We ran DFT-r2SCAN on monoclinic NbMgCaO4F (C2/c) and found that its fluorine electric field gradient (Vzz) is -4.29 ×10²¹ V/m² and its F quadrupolar asymmetry parameter ηQ is 0.54.